First-principles data

r2SCAN with HSE06 band edges gives Cl on O's site in CaMg(AsO4)F (space group C2/c) (site 8f at 0.18 0.44 0.92, in the growth that favours it most) a formation energy (E<sub>F</sub> = E<sub>g</sub>/2) of 1.65 eV.

r2SCAN with HSE06 band edges gives lithium substituting for zinc in tetragonal Zn<sub>2</sub>TiO<sub>4</sub> (space group #95) (under growth conditions most conducive to the defect, on the 4a site at (0, 0.24, 0)) (remark: further charges may be stable) a formation energy (E<sub>F</sub> = E<sub>g</sub>/2) of 0.08 eV.

r2SCAN+rVV10 with HSE06 band edges gives nitrogen substituting for sulfur in β-HgS (under the most favorable growth conditions for the defect) a formation energy (E<sub>F</sub> = E<sub>g</sub>/2) of 3.78 eV.

r2SCAN with HSE06 band edges gives Te on As's site in RhAs2 (space group P21/c) (site 4e at 0.34 0.63 0.13, in the growth that favours it most) (remark: further charges may be stable) a formation energy (E<sub>F</sub> = E<sub>g</sub>/2) of 0.40 eV.